First-principles data

At the r2SCAN level, MgZnO2 (space group P4/nmm) shows a magnetic moment per formula unit of 0.00 μB.
According to r2SCAN, SrSc34O3N32 (space group I4/m) has a magnetic moment per formula unit of 0.00 μB.
At the HSE06 level, monoclinic Na$_{2}$ScCrO$_{4}$ (space group P2/m, no. 10) (remark: another spin order may be lower) shows a magnetic moment per formula unit of 3.00 μB.
According to optPBE-vdW, orthorhombic MnIr (space group Pmma, no. 51) has a magnetic moment per formula unit of 0.00 μB.